First-principles data

Q: What does r2SCAN + SOC give for hole carriers in CaAl2TiO6 [C2/c] (remark: The holes are so heavy that they may hop rather than move in bands, which the calculation assumes)?
A: The Seebeck coefficient at 900 K (doping 1e+18 per cm³) is 853 μV/K, the Seebeck coefficient at 900 K (doping 1e+19 per cm³) is 655 μV/K, the Seebeck coefficient at 900 K (doping 1e+20 per cm³) is 457 μV/K and the Seebeck coefficient at 900 K (doping 1e+21 per cm³) is 260 μV/K.

Q: What does r2SCAN + SOC give for electrons as charge carriers in Hg4TeS3 [Pmn21] (remark: The undoped crystal's own electrons and holes change the coefficient by 10 μV/K or more up to 10¹⁸ per cm³ at 300 K, up to 10¹⁹ at 600 K and up to 10¹⁹ at 900 K, and the second set's often at heavier doping and lower temperature too. Those values hang on the gap, and on giving electrons and holes the same relaxation time. r2SCAN usually makes a gap too narrow)?
A: The Seebeck coefficient at 900 K (doping 1e+18 per cm³) is -69 μV/K and the Seebeck coefficient at 900 K (doping 1e+19 per cm³) is -81 μV/K.

Task: estimate the HSE06 + SOC result for holes in SrAuScSe3 [P21/m].
Answer: Seebeck coefficient at 900 K (doping 1e+18 per cm³) 16 μV/K, Seebeck coefficient at 900 K (doping 1e+19 per cm³) 301 μV/K, Seebeck coefficient at 900 K (doping 1e+20 per cm³) 202 μV/K and Seebeck coefficient at 900 K (doping 1e+21 per cm³) 38 μV/K

Q: What does r2SCAN + SOC give for electrons as charge carriers in Pb2O(OH)I [C2/m]?
A: The Seebeck coefficient at 900 K (doping 1e+18 per cm³) is -651 μV/K, the Seebeck coefficient at 900 K (doping 1e+19 per cm³) is -454 μV/K, the Seebeck coefficient at 900 K (doping 1e+20 per cm³) is -264 μV/K and the Seebeck coefficient at 900 K (doping 1e+21 per cm³) is -105 μV/K.

Q: What does r2SCAN + SOC give for electrons as charge carriers in CuIn5Se4S4 [P-42m] (remark: The undoped crystal's own electrons and holes change the coefficient by 10 μV/K or more up to 10¹⁸ per cm³ at 900 K, and the second set's often at heavier doping and lower temperature too. Those values hang on the gap, and on giving electrons and holes the same relaxation time. r2SCAN usually makes a gap too narrow. HSE06 gives these bands a gap of 1.34 eV)?
A: The Seebeck coefficient at 900 K (doping 1e+18 per cm³) is -287 μV/K, the Seebeck coefficient at 900 K (doping 1e+19 per cm³) is -214 μV/K and the Seebeck coefficient at 900 K (doping 1e+20 per cm³) is -85 μV/K.

Task: estimate the r2SCAN + SOC result for hole carriers in Cu2InAlTe4 [I-42m] (remark: The undoped crystal's own electrons and holes change the coefficient by 10 μV/K or more up to 10¹⁸ per cm³ at 600 K and up to 10¹⁹ at 900 K, and the second set's often at heavier doping and lower temperature too. Those values, of which some even have their sign reversed, hang on the gap, and on giving electrons and holes the same relaxation time. r2SCAN usually makes a gap too narrow. HSE06 gives these bands a gap of 1.00 eV).
Answer: Seebeck coefficient at 900 K (doping 1e+18 per cm³) -69 μV/K, Seebeck coefficient at 900 K (doping 1e+19 per cm³) 319 μV/K, Seebeck coefficient at 900 K (doping 1e+20 per cm³) 239 μV/K and Seebeck coefficient at 900 K (doping 1e+21 per cm³) 109 μV/K

Q: What does HSE06 + SOC give for hole carriers in ScRh3C [Pm-3m]?
A: The Seebeck coefficient at 900 K (doping 1e+18 per cm³) is 62 μV/K, the Seebeck coefficient at 900 K (doping 1e+19 per cm³) is 66 μV/K, the Seebeck coefficient at 900 K (doping 1e+20 per cm³) is 97 μV/K and the Seebeck coefficient at 900 K (doping 1e+21 per cm³) is 133 μV/K.

Task: estimate the r2SCAN + SOC result for electrons as charge carriers in CsCl-type TiOs (remark: The undoped crystal's own electrons and holes change the coefficient by 10 μV/K or more up to 10²¹ per cm³ at 300 K, up to 10²¹ at 600 K and up to 10²¹ at 900 K, and the second set's often at heavier doping and lower temperature too. Those values, of which some even have their sign reversed, hang on the overlap, and on giving electrons and holes the same relaxation time. HSE06 gives these bands no gap).
Answer: Seebeck coefficient at 900 K (doping 1e+18 per cm³) 9 μV/K, Seebeck coefficient at 900 K (doping 1e+19 per cm³) 9 μV/K, Seebeck coefficient at 900 K (doping 1e+20 per cm³) 9 μV/K and Seebeck coefficient at 900 K (doping 1e+21 per cm³) 6 μV/K

Q: What does HSE06 + SOC give for hole carriers in Y4Zr3O12 [P-1]?
A: The Seebeck coefficient at 900 K (doping 1e+18 per cm³) is 850 μV/K, the Seebeck coefficient at 900 K (doping 1e+19 per cm³) is 651 μV/K, the Seebeck coefficient at 900 K (doping 1e+20 per cm³) is 453 μV/K and the Seebeck coefficient at 900 K (doping 1e+21 per cm³) is 256 μV/K.

Q: What does HSE06 + SOC give for electrons as charge carriers in ScAlF6 [Fm-3m] (remark: The electrons are so heavy that they may hop rather than move in bands, which the calculation assumes)?
A: The Seebeck coefficient at 900 K (doping 1e+18 per cm³) is -923 μV/K, the Seebeck coefficient at 900 K (doping 1e+19 per cm³) is -724 μV/K, the Seebeck coefficient at 900 K (doping 1e+20 per cm³) is -526 μV/K and the Seebeck coefficient at 900 K (doping 1e+21 per cm³) is -326 μV/K.

Task: estimate the HSE06 + SOC result for electrons as charge carriers in C4H8Li2O8 [P-1].
Answer: Seebeck coefficient at 900 K (doping 1e+18 per cm³) -741 μV/K, Seebeck coefficient at 900 K (doping 1e+19 per cm³) -542 μV/K, Seebeck coefficient at 900 K (doping 1e+20 per cm³) -343 μV/K and Seebeck coefficient at 900 K (doping 1e+21 per cm³) -138 μV/K

Q: What does r2SCAN + SOC give for electrons as charge carriers in K2CuAs [Cmcm]?
A: The Seebeck coefficient at 900 K (doping 1e+18 per cm³) is -571 μV/K, the Seebeck coefficient at 900 K (doping 1e+19 per cm³) is -375 μV/K, the Seebeck coefficient at 900 K (doping 1e+20 per cm³) is -197 μV/K and the Seebeck coefficient at 900 K (doping 1e+21 per cm³) is -92 μV/K.